Q: What does r²SCAN with HSE06 band edges give for substitutional F on the O site in Y2MoO12Se3 [P-1] (site 2i at 0.08 0.6 0.38)?
A: The 0–0 transition energy for hole capture starting from charge state 0 is 3.01 eV, the Franck–Condon shift for hole capture at charge 0 is 1.36 eV, the mean energy of the phonons coupled to hole capture by a centre of charge 0 is 55 meV, the lower limit of the Huang-Rhys parameter for hole capture at q = 0 is 24.8, the classical nonradiative hole-trapping barrier (defect charge 0 before capture) is 0.50 eV and the emission maximum assuming radiative hole capture by a center of charge 0 is 1.65 eV.

Q: What does WC give for SiTe2 [I-42d] (+0.8% uniaxial strain along [001])?
A: The calculated Eg (direct) is 1.376 eV.

Q: What does the study of adsorption in HSE06 (starting from r²SCAN+rVV10's structures) give for the (110) surface plane of ordered Mg0.75Cd0.25Te [P-43m] (slab: large)?
A: The E_ads of CO (HSE06) is -0.47 eV.

Task: estimate the HSE06 hybrid DFT result for the (110) surface plane of Cs2Ge2Se5 [C2/c] (Se-terminated, with Cs beneath, from the bulk band edges).
Answer: valence band maximum below the vacuum level 5.5 eV

Task: estimate the r²SCAN+U result for AgPuP2O8 [P-1].
Answer: mean atomic volume 15 Å³/atom

Task: estimate the DFT (PBEsol) result for a neutral Cu vacancy defect in a sheet of CuF3 (32-atom cell).
Answer: valence band maximum below the vacuum level 9.5 eV

Task: estimate the r2SCAN meta-GGA result for Rb2BiWO8P [Ibca] (remark: without LO-TO splitting).
Answer: highest phonon wavenumber at q = 0 (without LO–TO splitting) 1117 1/cm

Task: estimate the a hydrogen-like model (on r²SCAN's band mass) result for an interstitial Mg atom in SnS2 [Fd-3m] (remark: a hydrogen-like estimate).
Answer: depth of the deepest CTL from the closest band edge 0.17 eV

Task: estimate the r2SCAN meta-GGA result for Sc2FeGa3 [P63/mmc].
Answer: magnetization M 0.0 Bohr magnetons per atom

Task: estimate the r2SCAN meta-GGA result for ScTmO3 [R-3].
Answer: compression modulus 176 GPa

Q: What does r2SCAN meta-GGA give for RhMn4V5 [P4/mmm]?
A: The σ_abs/V for a small spherical nanoparticle in water at λ = 400–700 nm is 12 μm²/μm³ and the σ_abs/V for a small spherical nanoparticle in water at λ = 700–1350 nm is 5.2 μm²/μm³.

Q: What does r²SCAN+U give for Np2K3O5F2 [Cmcm]?
A: The n(K 3p) per atom summed over filled states is 6.0, the occupied K 3p band center relative to the valence band maximum is -13.38 eV, the n(Np 6d) per atom summed over filled states is 1.5, the occupied Np 6d band center relative to the valence band maximum is -3.92 eV, the n(Np 5f) per atom summed over filled states is 3.7 and the occupied Np 5f band center relative to the valence band maximum is -1.31 eV.

Task: estimate the r2SCAN meta-GGA result for K2SiN2 [Ibam].
Answer: energy above hull (E_hull) 6 meV per atom, cohesive energy per atom 3.90 eV per atom and calculated density 2.71 g/cm³

Q: What does r²SCAN+rVV10 give for SnPo [R3m]?
A: The density of states at the Fermi level with spin-orbit coupling is 0.008 per eV per atom.

Q: What does Boltzmann transport at a constant relaxation time (r²SCAN's bands fitted to HSE06's, with spin-orbit coupling) give for Zn2MgP2 [P-3m1] (temperature: 900, bands: hse06, doping: 21)?
A: The thermopower at 900 K for hole doping of 10²¹ cm⁻³ within the constant scattering time approximation is 116 μV/K, the hole conductivity effective mass at p = 10²¹ cm⁻³ and 900 K is 0.71 m0, the complexity factor Nv*K* for p-type doping of 10²¹ carriers/cm³ at 900 K is 2.9, the maximum p-type power factor at 900 K (τ = 10 fs) is 54.5 μW/(cm K²), the best-axis power factor S²σ at optimal hole doping at 900 K for a relaxation time of 10 fs is 57.6 μW/(cm K²) and the p-type PF_best/PF_worst at 900 K and the optimal doping for the best axis is 1.2.

Task: estimate the DFT (PBEsol) result for AlFe3Ge2 [P6/mmm] (no spin).
Answer: mean atomic volume 14 Å³/atom